DFT results

r²SCAN + spin-orbit coupling run on PbAs2O6 in P-31m, holes finished: Seebeck coefficient at 900 K and a carrier concentration of 1e+18 cm⁻³ = 670 μV K⁻¹, Seebeck coefficient at 900 K and a carrier concentration of 1e+19 cm⁻³ = 472 μV K⁻¹, Seebeck coefficient at 900 K and a carrier concentration of 1e+20 cm⁻³ = 281 μV K⁻¹, Seebeck coefficient at 900 K and a carrier concentration of 1e+21 cm⁻³ = 133 μV K⁻¹
GGA-PBEsol run on AgAlTe2 in P-4m2 finished: single-crystal elastic constant C44 = 21.46 GPa, ν_VRH = 0.354, longitudinal wave velocity of the polycrystalline aggregate = 3.651 km s⁻¹, transverse acoustic velocity vT in polycrystalline form = 1.738 km s⁻¹, Debye temperature from elastic constants = 187.4 K
HSE run on LiMgCdInTe4 in I-4 finished: cell volume per atom = 34 Å³/atom
HSE run on CuPt-ordered GaAlAs2 in R3m finished: κph at 300 K along the most thermally conductive direction, from the BTE at the HSE06 level = 46.44 W/m-K
MACE-MPA-0 (machine-learned potential) run on FeRu4In5 in P4/mmm, P = 10 GPa finished: cell volume per atom = 16 Å³/atom
r²SCAN run on K2TaNbO4 in P-6m2 finished: magnetization M = 0.0 Bohr magnetons per atom
r²SCAN+rVV10 run on RbMg(NH)(NH2) in Pnma finished: enthalpy of formation = -0.6 eV per atom
RPA+ on r²SCAN's orbitals run on SiO2, Cr migration by the interstitial mechanism, α-quartz, charge +2, unpaired electrons: 4 (remark: this method missed its lab check) finished: [0 0 1] migration barrier = 0.44 eV
r²SCAN run on PdGeBi in C2/m finished: cell volume per atom = 22 Å³/atom
r²SCAN with HSE06 band edges run on crystalline Mo3TaC4/amorphous zirconia, with 7 O/nm² at the interface (remark: a learned potential made the glass; doubtful) finished: barrier height ΦBp = 3.483 eV
r²SCAN+U+rVV10 run on CoSnF7 in R-3 finished: enthalpy of formation = -2.4 eV per atom
HSE run on GeAs2Se4 in R-3m finished: calculated band gap = 0.7 eV
r²SCAN run on Sr7Ge6 in Pnma finished: density of electronic states at εF = 0.38 per eV per atom
r²SCAN+U+rVV10 shifted to the HSE06 gap run on VI2Br in Amm2 finished: refractive index along the a axis at 589 nm = 3.11, b-axis refractive index at 589 nm = 1.95, refractive index at 589 nm for light polarized along c = 2.63
r²SCAN+rVV10 with HSE06 band edges run on RbLuS2(10-14) on lanthanum bromide (10-10) finished: barrier height for holes going from RbLuS2 to LaBr3 = 1.36 eV, barrier height for electrons going from LaBr3 to RbLuS2 = 0.185 eV
r²SCAN run on In2Nb3F9 in C2/m, (001) slab, 2 In termination above 5 F, from the bulk band edges finished: conduction band minimum below the vacuum level = 2.7 eV